Computed values

With DFT-r2SCAN, we obtain for sodium palladium fluoride (Na$_{6}$PdF$_{12}$) [P-1, no. 2] a Pd 4d orbital occupancy per atom of 7.5, an occupied Pd 4d band center relative to the valence band maximum of -3.61 eV, a F 2p orbital occupancy per atom of 5.6 and an occupied F 2p band center relative to the valence band maximum of -2.16 eV. Calculations on barium niobium vanadium oxide (BaNbV$_{2}$O$_{8}$) [P-3m1, no. 164] with r2SCAN+U yield a Ba 5p orbital occupancy per atom of 5.9, a centroid of the occupied Ba 5p PDOS (E$_{F}$ = 0) of -13.55 eV, a Nb 4d orbital occupancy per atom of 2.6, a centroid of the occupied Nb 4d PDOS (E$_{F}$ = 0) of -6.34 eV, a V 3d orbital occupancy per atom of 3.0 and a centroid of the occupied V 3d PDOS (E$_{F}$ = 0) of -5.81 eV. Calculations on zirconium gallium carbide (Zr$_{6}$Ga$_{2}$C) [P2$_{1}$/c, no. 14] with DFT-r2SCAN yield a Zr 4d orbital occupancy per atom of 2.9, a centroid of the occupied Zr 4d PDOS (E$_{F}$ = 0) of -1.52 eV, a Ga 4s orbital occupancy per atom of 1.2, a centroid of the occupied Ga 4s PDOS (E$_{F}$ = 0) of -6.53 eV, a Ga 4p orbital occupancy per atom of 2.6 and a centroid of the occupied Ga 4p PDOS (E$_{F}$ = 0) of -1.83 eV. Calculations on GeVF$_{5}$ [C2/c, no. 15] with r2SCAN+U yield a Ge 4s orbital occupancy per atom of 1.7, an occupied Ge 4s band center relative to the valence band maximum of -4.63 eV, a Ge 4p orbital occupancy per atom of 0.9, an occupied Ge 4p band center relative to the valence band maximum of -4.77 eV, a V 3d orbital occupancy per atom of 2.9 and an occupied V 3d band center relative to the valence band maximum of -2.51 eV. With DFT-r2SCAN, we obtain for Ga$_{2}$IrRhTi$_{2}$Li$_{2}$ [P-4m2, no. 115] a Ga 4s orbital occupancy per atom of 1.2, a centroid of the occupied Ga 4s PDOS (E$_{F}$ = 0) of -6.90 eV, a Ga 4p orbital occupancy per atom of 2.7 and a centroid of the occupied Ga 4p PDOS (E$_{F}$ = 0) of -2.70 eV. With DFT-r2SCAN, we obtain for BaMg3Rh2 [P6/mmm] a Ba 5p orbital occupancy per atom of 6.0, a centroid of the occupied Ba 5p PDOS (E$_{F}$ = 0) of -13.88 eV, a Rh 4d orbital occupancy per atom of 9.1 and a centroid of the occupied Rh 4d PDOS (E$_{F}$ = 0) of -1.71 eV. With DFT-r2SCAN, we obtain for scandium iridium aluminum germanide (Sc$_{3}$IrAl$_{3}$Ge$_{2}$) [P-62m, no. 189] a Sc 3d orbital occupancy per atom of 1.9, a centroid of the occupied Sc 3d PDOS (E$_{F}$ = 0) of -2.50 eV, an Ir 5d orbital occupancy per atom of 8.1, a centroid of the occupied Ir 5d PDOS (E$_{F}$ = 0) of -3.56 eV, an Al 3p orbital occupancy per atom of 2.3 and a centroid of the occupied Al 3p PDOS (E$_{F}$ = 0) of -4.22 eV. Calculations on the Nb-Ni-Pt compound NbNiPt$_{6}$ [Fmmm, no. 69] with DFT-r2SCAN yield a Nb 4d orbital occupancy per atom of 4.0, a centroid of the occupied Nb 4d PDOS (E$_{F}$ = 0) of -3.59 eV, a Ni 3d orbital occupancy per atom of 8.8, a centroid of the occupied Ni 3d PDOS (E$_{F}$ = 0) of -1.89 eV, a Pt 5d orbital occupancy per atom of 8.9 and a centroid of the occupied Pt 5d PDOS (E$_{F}$ = 0) of -3.59 eV. Calculations on the Ca-Ag-Zn-Al compound CaAgZn$_{2}$Al$_{2}$ [P-3m1, no. 164] with DFT-r2SCAN yield an Ag 4d orbital occupancy per atom of 9.8, a centroid of the occupied Ag 4d PDOS (E$_{F}$ = 0) of -5.67 eV, a Zn 3d orbital occupancy per atom of 9.9, a centroid of the occupied Zn 3d PDOS (E$_{F}$ = 0) of -7.79 eV, an Al 3p orbital occupancy per atom of 3.1 and a centroid of the occupied Al 3p PDOS (E$_{F}$ = 0) of -3.00 eV. With DFT-r2SCAN, we obtain for Ba8RhPd2In [P2/m] an In 5s orbital occupancy per atom of 1.7, a centroid of the occupied In 5s PDOS (E$_{F}$ = 0) of -5.09 eV, an In 5p orbital occupancy per atom of 3.2 and a centroid of the occupied In 5p PDOS (E$_{F}$ = 0) of -0.78 eV. With r2SCAN+rVV10, we obtain for Tl2Ge2S5 [C2/c] a S 3p orbital occupancy per atom of 4.5 and an occupied S 3p band center relative to the valence band maximum of -2.47 eV. Calculations on niobium cobalt boride (Nb$_{3}$Co$_{5}$B$_{2}$) [P4/mbm, no. 127] with DFT-r2SCAN yield a Nb 4d orbital occupancy per atom of 4.3, a centroid of the occupied Nb 4d PDOS (E$_{F}$ = 0) of -2.75 eV, a Co 3d orbital occupancy per atom of 7.7, a centroid of the occupied Co 3d PDOS (E$_{F}$ = 0) of -2.54 eV, a B 2p orbital occupancy per atom of 2.8 and a centroid of the occupied B 2p PDOS (E$_{F}$ = 0) of -4.33 eV. Calculations on Ti10VSb5 [I422] with DFT-r2SCAN yield a Sb 5p orbital occupancy per atom of 3.8 and a centroid of the occupied Sb 5p PDOS (E$_{F}$ = 0) of -3.87 eV. Calculations on thallium copper plutonium selenide (Tl$_{2}$Cu$_{2}$PuSe$_{4}$) [C2/m, no. 12] with r2SCAN+rVV10 yield a Tl 6s orbital occupancy per atom of 1.9, a centroid of the occupied Tl 6s PDOS (E$_{F}$ = 0) of -5.05 eV, a Tl 6p orbital occupancy per atom of 0.9, a Cu 3d orbital occupancy per atom of 9.7, a centroid of the occupied Cu 3d PDOS (E$_{F}$ = 0) of -2.34 eV and a Pu 6d orbital occupancy per atom of 2.5. With r2SCAN+rVV10, we obtain for Cs3CaSn2Br9 [P-3m1] a Cs 5p orbital occupancy per atom of 6.0, an occupied Cs 5p band center relative to the valence band maximum of -8.42 eV, a Sn 5s orbital occupancy per atom of 1.9, an occupied Sn 5s band center relative to the valence band maximum of -5.39 eV, a Sn 5p orbital occupancy per atom of 1.5 and a Br 4p orbital occupancy per atom of 5.6. Calculations on plutonium iridium boride (PuIr$_{4}$B$_{4}$) [P4$_{2}$/n, no. 86] with DFT-r2SCAN yield a B 2p orbital occupancy per atom of 2.4 and a centroid of the occupied B 2p PDOS (E$_{F}$ = 0) of -5.39 eV.